First-principles data

Ti4Fe5Zn (space group P4/mmm)
functional: r2SCAN
reflectance at a wavelength of 450 nm: 48 %
reflectance at a wavelength of 550 nm: 49 %
reflectance at a wavelength of 633 nm: 47 %
reflectance at a wavelength of 650 nm: 47 %

Zr4MnIr3 (space group I4/mmm)
functional: r2SCAN
reflectance at a wavelength of 450 nm: 44 %
reflectance at a wavelength of 550 nm: 53 %
reflectance at a wavelength of 633 nm: 59 %
reflectance at a wavelength of 650 nm: 60 %

SrNiSb (space group P63/mmc)
functional: r²SCAN+rVV10
reflectance at a wavelength of 450 nm: 28 %
reflectance at a wavelength of 550 nm: 46 %
reflectance at a wavelength of 633 nm: 41 %
reflectance at a wavelength of 650 nm: 39 %

ScMnSi (space group P4/nmm)
functional: r2SCAN
reflectance at a wavelength of 450 nm: 43 %
reflectance at a wavelength of 550 nm: 49 %
reflectance at a wavelength of 633 nm: 49 %
reflectance at a wavelength of 650 nm: 50 %